compound & space group & functional & remark & result \\
\hline
AsTe & P-3m1 & r²SCAN with spin–orbit coupling & The undoped crystal's own electrons and holes change the coefficient by 10 μV/K or more up to 10¹⁹ per cm³ at 300 K, up to 10²⁰ at 600 K and up to 10²⁰ at 900 K, and the second set's often at heavier doping and lower temperature too. Those values, of which some even have their sign reversed, hang on the overlap, and on giving electrons and holes the same relaxation time. r2SCAN can close a real gap & thermoelectric power of the undoped crystal at 300 K -38 μV/K \\
ScAgCa$_{2}$Te$_{4}$ & P2/m & r²SCAN with spin–orbit coupling & The undoped crystal's own electrons and holes change the coefficient by 10 μV/K or more up to 10¹⁹ per cm³ at 600 K and up to 10²⁰ at 900 K, and the second set's often at heavier doping and lower temperature too. Those values, of which some even have their sign reversed, hang on the gap, and on giving electrons and holes the same relaxation time. r2SCAN usually makes a gap too narrow. HSE06 gives these bands a gap of 0.77 eV & zero-doping Seebeck coefficient at 300 K in the third most conductive principal direction 553 μV/K; zero-doping Seebeck coefficient at 600 K in the third most conductive principal direction 385 μV/K; zero-doping Seebeck coefficient at 900 K in the third most conductive principal direction 310 μV/K \\